Simulation summary

| formula | symmetry | system | lab value | theory | remark | result |
|---|---|---|---|---|---|---|
| Mg4CdIn3 | P4/mmm | - | - | r2SCAN | - | energy above hull 5 meV/atom; cohesive energy 2.01 eV/atom; states at Fermi level 0.40 per eV per atom; unenhanced Sommerfeld coefficient 7.52 mJ/(mol K²); density 5.15 g/cm³ |
| tetragonal Nb2RuCu | P4/mmm | - | - | PBEsol+DMFT | - | electronic heat capacity coefficient γ 8.528 mJ/(mol K²) |
| amorphous Hf34.7Al3.9O33.8N27.6 | - | - | - | r²SCAN+rVV10 | a learned potential made the glass | vibrational entropy at 300 K 2.44 k_B per atom; zero-point energy 69.6 meV/atom |
| tetragonal Nb4O5 | P4_2/nmc | (110) in-plane biaxial strain of -0.8% | - | PBEsol+DMFT | - | electronic heat capacity coefficient γ 4.536 mJ/(mol K²) |
| tetragonal CaTiPt2Al | I-4m2 | - | - | r2SCAN | - | energy above hull 29 meV/atom; cohesive energy 5.36 eV/atom; states at Fermi level 0.81 per eV per atom; unenhanced Sommerfeld coefficient 9.60 mJ/(mol K²); density 8.71 g/cm³; formation energy with spin-orbit coupling -1.010 eV/atom |
| tetragonal CaSc2GaO | P4/mmm | - | - | r2SCAN | - | energy above hull 80 meV/atom; cohesive energy 4.70 eV/atom; states at Fermi level 0.45 per eV per atom; unenhanced Sommerfeld coefficient 5.25 mJ/(mol K²); density 4.02 g/cm³ |
| CrNiAl2 | P4/mmm | - | - | r2SCAN | - | energy above hull 97 meV/atom; cohesive energy 4.20 eV/atom; states at Fermi level 0.40 per eV per atom; unenhanced Sommerfeld coefficient 3.80 mJ/(mol K²); density 5.31 g/cm³ |
| rhombohedral Sc5Ti3N8 | R-3m | element: Ti | - | r²SCAN, harmonic | - | ratio of the lowest phonon gap's upper edge to its lower (1 if there is no gap) by r2SCAN 1; zero-point energy by r2SCAN 73.0 meV per atom; vibrational entropy at 298 K by r2SCAN 234 J/(mol K); mean frequency of Ti's vibrations by r2SCAN 251 cm⁻¹; mean force constant of Ti by r2SCAN 197 N/m; root-mean-square displacement of Ti along one axis at 0 K by r2SCAN 0.0393 Å |
| tetragonal Ca2Pd4AuAs3 | P-4m2 | - | - | r2SCAN | - | energy above hull 93 meV/atom; cohesive energy 3.96 eV/atom; states at Fermi level 0.59 per eV per atom; unenhanced Sommerfeld coefficient 13.9 mJ/(mol K²); density 8.01 g/cm³; formation energy with spin-orbit coupling -0.702 eV/atom |
| tetragonal SnGe2Si | P-4m2 | - | - | r²SCAN, harmonic, at constant volume | - | harmonic heat capacity at 298 K by r2SCAN 90.8 J/(mol K) |
| FeSn2 | I4/mcm | - | - | r2SCAN | - | isochoric heat capacity (50 K) 28.2 J/(mol K); isochoric heat capacity (100 K) 55.2 J/(mol K); isochoric heat capacity (200 K) 69.0 J/(mol K); isochoric heat capacity (298 K) 72.0 J/(mol K); isochoric heat capacity (600 K) 74.1 J/(mol K); isochoric heat capacity (1000 K) 74.7 J/(mol K) |
| rhombohedral Y3Rh4In | R-3m | - | - | r2SCAN | - | energy above hull 17 meV/atom; cohesive energy 5.39 eV/atom; states at Fermi level 0.38 per eV per atom; unenhanced Sommerfeld coefficient 7.20 mJ/(mol K²); density 8.69 g/cm³ |
| tetragonal MgPd5Ga2 | I4/mmm | - | - | r2SCAN | - | energy above hull 77 meV/atom; cohesive energy 4.08 eV/atom; states at Fermi level 0.20 per eV per atom; unenhanced Sommerfeld coefficient 3.76 mJ/(mol K²); density 9.76 g/cm³ |
| tetragonal YAuP2 | P4/nmm | - | - | r2SCAN | - | energy above hull 242 meV/atom; cohesive energy 4.35 eV/atom; states at Fermi level 0.21 per eV per atom; unenhanced Sommerfeld coefficient 2.00 mJ/(mol K²); density 7.66 g/cm³; formation energy with spin-orbit coupling -0.777 eV/atom |
| trigonal CoNi3Cu2 | P3m1 | +1.2% strain applied along the [11-20] axis | - | PBEsol+DMFT | - | electronic heat capacity coefficient γ 57.126 mJ/(mol K²) |
| L12 TiPt3 | - | - | - | PBEsol+DMFT | - | electronic heat capacity coefficient γ 2.948 mJ/(mol K²) |
| rhombohedral BaSr2Ag2Sn2 | R-3m | - | - | r2SCAN | - | energy above hull 45 meV/atom; cohesive energy 3.11 eV/atom; states at Fermi level 0.11 per eV per atom; unenhanced Sommerfeld coefficient 1.82 mJ/(mol K²); density 5.56 g/cm³; formation energy with spin-orbit coupling -0.555 eV/atom |
| tetragonal MgNi5Ga2 | I4/mmm | - | - | r2SCAN | - | energy above hull 92 meV/atom; cohesive energy 4.06 eV/atom; states at Fermi level 0.53 per eV per atom; unenhanced Sommerfeld coefficient 10.00 mJ/(mol K²); density 8.04 g/cm³ |
| triclinic FeNi4Ru | P-1 | - | - | r2SCAN | - | energy above hull 105 meV/atom; cohesive energy 4.91 eV/atom; states at Fermi level 0.93 per eV per atom; unenhanced Sommerfeld coefficient 13.14 mJ/(mol K²); density 9.52 g/cm³ |
| amorphous Zr67B19La14 | - | - | - | r2SCAN | a learned potential made the glass | vibrational entropy at 300 K 4.31 k_B per atom; zero-point energy 34.1 meV/atom |
| monoclinic Ca2GaMoO6 | P2_1/c | - | - | r²SCAN+U | - | vibrational entropy (50 K) 7 J/(mol K); vibrational entropy (100 K) 39 J/(mol K); vibrational entropy (200 K) 120 J/(mol K); vibrational entropy (298 K) 191 J/(mol K); vibrational entropy (600 K) 343 J/(mol K); vibrational entropy (1000 K) 465 J/(mol K) |
| monoclinic Ba6RhAu2 | P2_1/c | - | - | r2SCAN | - | energy above hull 0.0 meV/atom; cohesive energy 3.20 eV/atom; states at Fermi level 0.66 per eV per atom; unenhanced Sommerfeld coefficient 13.95 mJ/(mol K²); density 5.60 g/cm³; formation energy with spin-orbit coupling -0.467 eV/atom |
| rhombohedral RbRa2Ni2F9 | R3m | - | - | r²SCAN+U | - | isochoric heat capacity (50 K) 85 J/(mol K); isochoric heat capacity (100 K) 185 J/(mol K); isochoric heat capacity (200 K) 280 J/(mol K); isochoric heat capacity (298 K) 314 J/(mol K); isochoric heat capacity (600 K) 339 J/(mol K); isochoric heat capacity (1000 K) 346 J/(mol K) |
| tetragonal Mg3Rh2 | P4/mbm | - | - | r2SCAN | - | energy above hull 52 meV/atom; cohesive energy 3.60 eV/atom; states at Fermi level 0.21 per eV per atom; unenhanced Sommerfeld coefficient 2.45 mJ/(mol K²); density 5.54 g/cm³ |
| ScP5 | P21/m | - | - | r2SCAN | - | vibrational entropy (50 K) 6.0 J/(mol K); vibrational entropy (100 K) 30.6 J/(mol K); vibrational entropy (200 K) 86.4 J/(mol K); vibrational entropy (298 K) 132.6 J/(mol K); vibrational entropy (600 K) 227.4 J/(mol K); vibrational entropy (1000 K) 301.8 J/(mol K) |
| hexagonal Nb2RhAl3 | P6_3/mmc | - | - | r2SCAN | - | energy above hull 0.0 meV/atom; cohesive energy 5.52 eV/atom; states at Fermi level 0.61 per eV per atom; unenhanced Sommerfeld coefficient 8.70 mJ/(mol K²); density 6.64 g/cm³ |
| tetragonal Zr8C4O | P-4m2 | - | - | r2SCAN | - | volume at 300 K 15.97 Å³/atom; density at 300 K 6.35 g/cm³; static bulk modulus 165 GPa; bulk modulus at 0 K 162 GPa; bulk modulus at 300 K 161 GPa; heat capacity at constant pressure at 300 K 274 J/(mol K) |
| hexagonal La10Sn3Te3 | P-62m | - | - | r2SCAN | - | energy above hull 23 meV/atom; cohesive energy 4.58 eV/atom; states at Fermi level 0.66 per eV per atom; unenhanced Sommerfeld coefficient 25.0 mJ/(mol K²); density 6.61 g/cm³; formation energy with spin-orbit coupling -1.089 eV/atom |
| LaAs | Pm-3m | - | LaAs (Fm-3m): cohesive energy = 1039 kJ/mol, or 5.384 eV per atom (heats of formation) | r²SCAN+rVV10 | - | energy above hull 382 meV/atom; cohesive energy 5.10 eV/atom; states at Fermi level 0.26 per eV per atom; unenhanced Sommerfeld coefficient 1.24 mJ/(mol K²); density 6.87 g/cm³ |
| monoclinic YCuGe2 | P2_1/m | - | - | r2SCAN | - | energy above hull 64 meV/atom; cohesive energy 4.49 eV/atom; states at Fermi level 0.13 per eV per atom; unenhanced Sommerfeld coefficient 1.24 mJ/(mol K²); density 6.68 g/cm³ |
| tetragonal NbPt2Al5 | I4/mmm | - | - | PBEsol+DMFT | - | electronic heat capacity coefficient γ 9.872 mJ/(mol K²) |
| rhombohedral GdCuO2 | R-3m | - | - | r2SCAN | - | vibrational entropy (50 K) 12.8 J/(mol K); vibrational entropy (100 K) 36.0 J/(mol K); vibrational entropy (200 K) 75.6 J/(mol K); vibrational entropy (298 K) 106.4 J/(mol K); vibrational entropy (600 K) 168.8 J/(mol K); vibrational entropy (1000 K) 218.0 J/(mol K) |